First-principles data

Ra4Sr2Bi2O11 (space group I4/mmm) | r2SCAN meta-GGA | unit cell volume (Z = 2) 694.6 Å³
tetragonal SrFe2As2 (space group I4/mmm) | PET-OMat-S (machine-learned potential) | unit cell volume 184.0 Å³ | number of formula units Z 2
monoclinic Li2ZnSiS2Te2 (space group C2) | PET-MAD-S 1.6+D3(BJ) (machine-learned potential) | unit cell volume (Z = 2) 364.9 Å³
triclinic Li4NbO5 (space group P-1) | r2SCAN meta-GGA | unit cell volume (Z = 2) 186.4 Å³ | volume per atom 9.320 Å³
orthorhombic Pb3SiGe4 (space group Amm2) | DFT (PBEsol) | unit cell volume 460.0 Å³ | number of formula units Z 2
WTiSiGe3 (space group Cm) | r2SCAN meta-GGA | unit cell volume 180.1 Å³ | number of formula units Z 2
cubic NiAl2 (space group Fm-3m) | r2SCAN meta-GGA | unit cell volume 178.8 Å³ | number of formula units Z 4 | volume per atom 14.90 Å³
monoclinic Bi2O3 (space group C2/c) | r2SCAN meta-GGA | unit cell volume (Z = 8) 676.8 Å³ | volume per atom 16.92 Å³
hexagonal Gd3Ag3Si2Ge (space group P-62m) | SevenNet-0 (machine-learned potential) | unit cell volume (9 atoms) 189.1 Å³
orthorhombic NaGa2F7 (space group Imma) | r2SCAN meta-GGA | unit cell volume 540.8 Å³ | number of atoms in the cell 40 | volume per atom 13.52 Å³
Sc2SnP (space group R-3m) | HISS | unit cell volume (hexagonal axes) 257.6 Å³ | number of atoms in the cell 12 | volume per atom 21.47 Å³
AgAuCuIn (space group P3m1) | PET-MAD-S 1.6 (machine-learned potential) | unit cell volume 70.07 Å³ | number of atoms in the cell 4
rock salt ScS | DFT-LDA | unit cell volume (Z = 4) 132.1 Å³
Zn3Sb2P4 (space group P-43m) | r2SCAN meta-GGA | unit cell volume (Z = 1) 212.6 Å³
orthorhombic CsRb3Sb2F10 (space group Amm2) | DFT-LDA | unit cell volume (32 atoms) 580.2 Å³
triclinic InGa2AsNSb (space group P1) | SevenNet-l3i5 (machine-learned potential) | unit cell volume 266.3 Å³ | number of atoms in the cell 12
Ge-II | HISS | unit cell volume (4 atoms) 73.12 Å³ | volume per atom 18.28 Å³
CaSnZr2O6 (space group P4/mmm) | DFT (PBEsol) | unit cell volume (10 atoms) 139.3 Å³
triclinic CsPdHCl6 (space group P-1) | r2SCAN+rVV10 | unit cell volume (9 atoms) 222.0 Å³
orthorhombic BaMnSi2O6 (space group Fdd2) | r2SCAN+U | unit cell volume 1296 Å³ | number of atoms in the cell 80 | volume per atom 16.20 Å³
orthorhombic Y12Ni5Al2 (space group Imm2) | r2SCAN meta-GGA | unit cell volume (Z = 2) 937.8 Å³ | volume per atom 24.68 Å³
YTl2BiS4 (space group P2/m) | r2SCAN meta-GGA | unit cell volume 214.5 Å³ | number of formula units Z 1
tetragonal Ag4In (space group I4/m) | r2SCAN meta-GGA | unit cell volume 181.4 Å³ | number of atoms in the cell 10
Rh2SnPb3 (space group Pn-3m) | HSE06 hybrid DFT | unit cell volume 276.9 Å³ | number of atoms in the cell 12
trigonal InScAl2N4 (space group P3m1) | PET-MAD-S 1.6 (machine-learned potential) | unit cell volume 101.2 Å³ | number of formula units Z 1
orthorhombic KEuCo4P4 (space group Cmmm) | PBE+U | unit cell volume 337.2 Å³ | number of formula units Z 2
orthorhombic Pd2Ga (space group Pnma) | OFR2 | unit cell volume 172.6 Å³ | number of atoms in the cell 12
Mg3NF3 (space group Pm-3m) | DFT-LDA | unit cell volume 71.84 Å³ | number of formula units Z 1
monoclinic RbAsF4 (space group C2) | PET-MAD-S 1.6 (machine-learned potential) | unit cell volume (12 atoms) 222.7 Å³
Cs2AgScCl6 (space group P4/mmm) | DFT-LDA | unit cell volume 266.0 Å³ | number of atoms in the cell 10
orthorhombic CBr2Se4 (space group Pna21) | rVV10 | unit cell volume 755.5 Å³ | number of atoms in the cell 28 | volume per atom 26.98 Å³
fcc Ir (space group Fm-3m) | DFT (PBE) | unit cell volume 57.68 Å³ | number of atoms in the cell 4